Simulation summary

formula	space group	method	volume [Å³ per atom]
tetragonal Pd2Ni2GeTi	P4mm	PET-OMat-S (machine-learned potential)	14.2